First-principles data

compound & space group & theory & remark & result & experiment \\
\hline
ordered Rb0.75K0.25Te & Pbam & r2SCAN+rVV10 & - & mass per unit volume 4.40 g/cm³; ΔE vs. competing phases 27 meV/atom; E_coh 2.68 eV/atom & - \\
TiMoCrMn & F-43m & DFT (r2SCAN) & - & mass per unit volume 7.78 g/cm³ & - \\
orthorhombic lanthanum scandium oxide & Pnma & DFT (r2SCAN) & - & mass per unit volume 5.78 g/cm³; ΔE vs. competing phases -63 meV/atom; E_coh 7.13 eV/atom & density 5.786 g/cm³ (perovskite, from unit-cell volume) \\
Rh2TiSn & I4/mmm & DFT (PBEsol) & - & mass per unit volume 10.13 g/cm³; ΔE vs. competing phases -48 meV/atom; DOS(EF) 0.49 per eV per atom & - \\
amorphous Si88Li12 oxide & - & r2SCAN+rVV10 & a learned potential made the glass & mass density ρm 2.272 g/cm³; modulus of elasticity 67.969 GPa; avg. CN of cations 3.920; average bond length 1.662 Å; energy of formation ΔEf -2.931 eV/atom & - \\
MgNi5As2 & Immm & DFT (PBEsol) & - & mass per unit volume 7.46 g/cm³; ΔE vs. competing phases 55 meV/atom; DOS(EF) 0.61 per eV per atom & - \\
ordered BeZn0.5Cd1.5Te3 & P1 & DFT (PBEsol) & - & mass per unit volume 5.764 g/cm³; average nearest-neighbour interatomic distance 2.541 Å; lattice parameter a 7.398 Å; lattice parameter b 7.445 Å; c-axis length 7.517 Å; mean interatomic distance between cadmium and its 4 nearest neighbouring atoms 2.795 Å & - \\
Cu4TiPbS4Se2 & Cm & DFT (r2SCAN) & - & mass per unit volume 5.302 g/cm³; average nearest-neighbour interatomic distance 2.320 Å; lattice parameter a 6.758 Å; lattice parameter b 11.62 Å; c-axis length 6.698 Å; lattice parameter β (conventional cell) 108.6 degrees & - \\
MgSc3GeN5 & Pm & DFT (r2SCAN) & - & mass per unit volume 4.22 g/cm³; ΔE vs. competing phases 259 meV/atom; E_coh 5.50 eV/atom & - \\
NiAu3 & I4/mmm & DFT (r2SCAN) & - & mass per unit volume 17.08 g/cm³; average nearest-neighbour interatomic distance 2.809 Å; lattice parameter a 4.004 Å; c-axis length 7.880 Å; minimum distance from Au to any other atom 2.809 Å & - \\
SrV2O5 & C2/c & r2SCAN+U & - & mass per unit volume 4.29 g/cm³; ΔE vs. competing phases 12 meV/atom & - \\
ilmenite sodium metaantimonate & R-3 & DFT (r2SCAN) & - & mass per unit volume 4.94 g/cm³; ΔE vs. competing phases -86 meV/atom; E_coh 4.22 eV/atom & density 4.8 g/cm³ (powder, commercial grade, about 95% pure) \\
Y(AsF6)(BF4)2 & P2_1/m & DFT (r2SCAN) & - & mass per unit volume 3.49 g/cm³; ΔE vs. competing phases -17 meV/atom; E_coh 4.87 eV/atom & - \\
a-Co86B14 & - & DFT (r2SCAN) & a learned potential made the glass & dens. 8.56 g/cm³ & - \\
Ta5Pt & Cmmm & DFT (PBEsol) & - & mass per unit volume 17.84 g/cm³; average nearest-neighbour interatomic distance 2.780 Å; lattice parameter a 4.584 Å; lattice parameter b 13.46 Å; c-axis length 3.318 Å; average Ta-site bond length (12 nearest neighbors) 2.943 Å & - \\
CoNiRh4Ga2 & P4/mmm & DFT (r2SCAN) & - & mass per unit volume 10.6 g/cm³ & - \\
ZrMoN2 & Pnma & DFT (r2SCAN) & - & mass per unit volume 8.11 g/cm³; ΔE vs. competing phases -34 meV/atom; E_coh 6.51 eV/atom; DOS(EF) 0.29 per eV per atom & - \\
Ge3ZnS4 & R-3m & DFT (r2SCAN) & - & mass per unit volume 4.543 g/cm³; average nearest-neighbour interatomic distance 2.640 Å; lattice parameter a 3.771 Å; c-axis length 36.63 Å; average Ge-site bond length (6 nearest neighbors) 2.687 Å & - \\
amorphous Si62Al38 oxide & - & a learned potential & - & ρ_mass 2.380 g/cm³; total atom concentration 71.117 atoms/nm³; cation coordination number (average) 4.084 & - \\
a-Co70B18Fe12 & - & DFT (r2SCAN) & a learned potential made the glass & dens. 8.29 g/cm³ & - \\
Mg2Ti9Co2I5 & P-4m2 & DFT (r2SCAN) & - & mass per unit volume 4.39 g/cm³; ΔE vs. competing phases 61 meV/atom; E_coh 3.92 eV/atom; DOS(EF) 0.51 per eV per atom & - \\
non-crystalline 19.1Sc2O3–35.5TiO2–32.9ZrO2–12.5La2O3 (mol%) & - & r2SCAN+rVV10 & a learned potential made the glass & dens. 4.84 g/cm³ & - \\
non-crystalline Al0.41Si0.32Ba0.27O1.128N0.265 & - & r2SCAN+rVV10 & a learned potential made the glass & dens. 3.73 g/cm³ & - \\
GeVSe4 & P2/m & r2SCAN+rVV10 & - & mass per unit volume 5.48 g/cm³ & - \\
non-crystalline 85SiO2–15SrO (mol%) & - & r2SCAN+rVV10 & a learned potential made the glass & mass density ρm 2.667 g/cm³; modulus of elasticity 63.145 GPa; avg. CN of cations 4.387; average bond length 1.848 Å; energy of formation ΔEf -3.037 eV/atom & - \\
non-crystalline 70.9Ta2O5–10.9Nb2O5–18.2HfO2 (mol%) & - & r2SCAN+rVV10 & a learned potential made the glass & mass density ρm 7.156 g/cm³; modulus of elasticity 89.220 GPa; avg. CN of cations 5.613; average bond length 1.974 Å; energy of formation ΔEf -3.053 eV/atom & - \\
ScGaTeO6 & P4_2nm & r2SCAN+rVV10 & - & mass per unit volume 5.67 g/cm³; ΔE vs. competing phases 29 meV/atom; E_coh 5.21 eV/atom & - \\
La4RuN & C2/m & r2SCAN+rVV10 & - & mass per unit volume 6.38 g/cm³ & - \\
Ti3Si & P4_2/n & DFT (r2SCAN) & - & mass per unit volume 4.35 g/cm³; ΔE vs. competing phases 8 meV/atom; E_coh 5.21 eV/atom; DOS(EF) 0.69 per eV per atom & - \\
Sr2VCl6 & C2/m & r2SCAN+U+rVV10 & - & mass per unit volume 3.04 g/cm³; ΔE vs. competing phases 88 meV/atom & - \\
Pd2CuGa & Fm-3m & DFT (r2SCAN) & elastically unstable & mass per unit volume 10.5 g/cm³ & - \\
YFe10Ge2 & Immm & DFT (r2SCAN) & - & mass per unit volume 7.54 g/cm³; ΔE vs. competing phases 69 meV/atom; E_coh 4.62 eV/atom; DOS(EF) 0.50 per eV per atom & - \\